Calculated properties

A (110) film of Ir2CoGe4 (about 10 Å thick (on the ordered crystal's own axes)) was studied in HSEsol, where its calculated band gap E_g equals 0.00 eV.

Rb2LiNd(BO3)2 (space group Pbcm) was studied in r²SCAN (remark: 4f levels left out), where its ΔE_hull equals 0.0 meV/atom and its mass density equals 4.18 g/cc.

Yb3P6O6N8 (space group P-3) was studied in r²SCAN (remark: without LO-TO splitting), where its maximum zone-center phonon frequency (no LO-TO splitting) equals 1230 cm^-1.

Within PET-MAD-S 1.6 (machine-learned potential), ordered MgS0.25Se0.5Te0.25 (space group R3m) is found to have a polycrystalline shear modulus in the Voigt-Reuss-Hill approximation of 17.70 GPa, a Hill-averaged Young's modulus of 47.06 GPa, an elastic stiffness constant C11 of 74.15 GPa, an elastic stiffness constant C12 of 33.39 GPa, an elastic stiffness constant C13 of 29.23 GPa and an elastic stiffness constant C33 of 81.09 GPa.

Within HSE06, CsFeF3 (space group C2/c) is found to have a calculated direct gap E_g^dir of 4.07 eV.

Within r²SCAN, SrMg4Pt2 (space group P4_2/mnm) (remark: metallic, and in good metals electrons carry most of the heat) is found to have a bulk modulus divided by modulus of rigidity of 2.38, a speed of sound (longitudinal) of 3.98 km s⁻¹, a S-wave velocity V_S of 2.06 km s⁻¹, a Debye velocity of 2.31 km s⁻¹, a Debye temp. of 248 K and a minimum phonon thermal conductivity of 0.59 W/m·K.

Within AM05, Mo2NbGe2 (space group P4/mbm) (remark: doubtful: it includes the strain energy of another functional's geometry) is found to have an enthalpy of formation of -0.15 eV atom⁻¹.

Within r²SCAN, LaMgPd4Ga2 (space group R-3m) is found to have a volume-normalised absorption cross-section of a small spherical particle in water over 400–700 nm of 30 μm²/μm³ and a volume-normalised absorption cross-section of a small spherical particle in water over 700–1350 nm of 3.4 μm²/μm³.